{"compound": "ScHf2Sb", "space_group": "P4_2/mmc, tetragonal", "method": "DFT-r2SCAN", "unit cell volume (Z = 2) [Å³]": 173.5}
{"compound": "alpha-Fe2O3", "method": "vdW-DF3-opt2", "unit cell volume (hexagonal axes) [Å³]": 292.5, "number of atoms in the cell": 30, "volume per atom [Å³]": 9.750}
{"compound": "Ti5CuSn2", "space_group": "I4/mcm", "method": "DFT-PBEsol", "unit cell volume (Z = 4) [Å³]": 543.7}
{"compound": "BaSrTi2O6", "space_group": "Cm, monoclinic", "method": "r2SCAN+D3(BJ)", "unit cell volume (20 atoms) [Å³]": 246.2, "volume per atom [Å³]": 12.31}
{"compound": "KZn4As3", "space_group": "R-3m, rhombohedral", "method": "r2SCAN+rVV10", "unit cell volume (hexagonal axes, Z = 3) [Å³]": 513.8}
{"compound": "ScAuZnAl", "space_group": "F-43m, cubic", "method": "SCAN", "unit cell volume (Z = 4) [Å³]": 264.5}
{"compound": "NbWNi6", "space_group": "Pmm2", "method": "DFT-r2SCAN", "unit cell volume [Å³]": 94.32, "number of atoms in the cell": 8}
{"compound": "Ni6CuAgAl4", "space_group": "I4/mmm, tetragonal", "method": "PET-OMat-S (machine-learned potential)", "unit cell volume [Å³]": 294.1, "number of atoms in the cell": 24, "volume per atom [Å³]": 12.26}
{"compound": "Hf2Si4CGe5", "space_group": "P3m1, trigonal", "method": "DFT-PBE", "unit cell volume [Å³]": 222.9, "number of atoms in the cell": 12}
{"compound": "NaScSi2O6", "space_group": "C2/c", "method": "MACE-MPA-0 (machine-learned potential)", "unit cell volume (Z = 4) [Å³]": 473.9, "volume per atom [Å³]": 11.85}
{"compound": "TiRu3O8", "space_group": "P2_1/c, monoclinic", "method": "DFT-r2SCAN", "unit cell volume (Z = 2) [Å³]": 253.2}
{"compound": "CsO4Cl", "space_group": "P4_2/nmc, tetragonal", "method": "MACE-MPA-0 (machine-learned potential)", "unit cell volume (12 atoms) [Å³]": 263.1}
{"compound": "In2GaP3", "space_group": "C222_1, orthorhombic", "method": "DFT-PBE", "unit cell volume (24 atoms) [Å³]": 586.5, "volume per atom [Å³]": 24.44}
{"compound": "ordered InP0.5As0.5", "space_group": "P-4m2, tetragonal", "method": "rev-vdW-DF2", "unit cell volume [Å³]": 111.7, "number of atoms in the cell": 4, "volume per atom [Å³]": 27.93}
{"compound": "NaLaSn2O6", "space_group": "Fm-3m, cubic", "method": "DFT-r2SCAN", "unit cell volume [Å³]": 522.5, "number of atoms in the cell": 40}
{"compound": "body-centered cubic Ba", "method": "DFT-r2SCAN", "unit cell volume [Å³]": 130.1, "number of atoms in the cell": 2}
{"compound": "IrAs3", "space_group": "Im-3, cubic", "method": "DFT (LDA)", "unit cell volume [Å³]": 599.7, "number of formula units Z": 8, "volume per atom [Å³]": 18.74}
{"compound": "hercynite (FeAl2O4)", "method": "vdW-DF3-opt2", "unit cell volume (56 atoms) [Å³]": 543.2}
{"compound": "NiO", "space_group": "P4_2/mmc, tetragonal", "method": "SevenNet-0 (machine-learned potential)", "unit cell volume (4 atoms) [Å³]": 46.51}
{"compound": "PbSc2GeO6", "space_group": "R3", "method": "r2SCAN+rVV10", "unit cell volume (hexagonal axes, 30 atoms) [Å³]": 365.7, "volume per atom [Å³]": 12.19}
{"compound": "TaMo3C4", "space_group": "Pm-3m, cubic", "method": "rVV10", "unit cell volume (8 atoms) [Å³]": 86.68}
{"compound": "HfNbO4", "space_group": "R-3m, rhombohedral", "method": "SevenNet-l3i5 (machine-learned potential)", "unit cell volume (hexagonal axes, Z = 6) [Å³]": 387.8}
{"compound": "ZnS", "space_group": "Pm-3m, cubic", "method": "PET-OMAD-S (machine-learned potential)", "unit cell volume (Z = 1) [Å³]": 30.72}
{"compound": "TlNb2CTe2", "space_group": "P-3m1, trigonal", "method": "DFT-PBEsol", "unit cell volume (6 atoms) [Å³]": 123.1, "volume per atom [Å³]": 20.51}